First-principles data

At the diffusion Monte Carlo on cohesion (with LDA's fixed nodes) level, monoclinic tristrontium aluminate [P21/c, monoclinic] shows a cohesive energy E_coh from diffusion quantum Monte Carlo of 5.74 eV/atom.
At the diffusion Monte Carlo on cohesion (with LDA's fixed nodes) level, rhombohedral barium fluosilicate [R-3m, rhombohedral] shows a cohesive energy E_coh from diffusion quantum Monte Carlo of 5.35 eV/atom.
At the diffusion Monte Carlo on cohesion (with LDA's fixed nodes) level, monoclinic SbO2F [P21/c, monoclinic] shows a cohesive energy E_coh from diffusion quantum Monte Carlo of 4.11 eV/atom.
At the diffusion Monte Carlo on cohesion (with LDA's fixed nodes) level, SiAsTe3 [R-3] shows a cohesive energy E_coh from diffusion quantum Monte Carlo of 2.96 eV/atom.
According to diffusion Monte Carlo on cohesion (with LDA's fixed nodes), K2C3O3N3H [Cmcm] has a cohesive energy E_coh from diffusion quantum Monte Carlo of 5.11 eV/atom.
At the diffusion Monte Carlo on cohesion (with LDA's fixed nodes) level, rhombohedral NaBa3SbO6 [R-3c, rhombohedral] shows a cohesive energy E_coh from diffusion quantum Monte Carlo of 4.93 eV/atom.